KAg2VBr6 (space group P1, triclinic) was studied in r2SCAN+U+rVV10, where its unit-cell volume (Z = 1) equals 282.4 Å³.
Within PBEsol, Al2Y (space group I4/mmm) is found to have a cell volume V of 123.1 Å³ and a number of formula units Z of 2.
Within r2SCAN+rVV10, Cs2CeAcSe4 (space group P2/m) is found to have a unit cell volume (Z = 1) of 292.7 Å³ and a volume per atom of 36.59 Å³.
Within r²SCAN, Mn2NiSi6 (space group Pmmm) is found to have a unit cell volume of 114.2 Å³ and a number of atoms in the cell of 9.
Mg3RuPd2Sn3 (space group P-62m, hexagonal) was studied in r²SCAN, where its unit cell volume (9 atoms) equals 167.0 Å³.
Mg3Zr4N7 (space group C2/m, monoclinic) was studied in r²SCAN, where its volume of the conventional unit cell equals 321.4 Å³ and its number of formula units Z equals 2.
Within rev-vdW-DF2, Hf3Sn2Se7Te3 (space group P3m1) is found to have a unit-cell volume of 408.9 Å³ and a number of atoms in the cell of 15.
Within r²SCAN, Y3BiO7 (space group Cmcm, orthorhombic) is found to have a unit cell volume of 608.3 Å³ and a number of atoms in the cell of 44.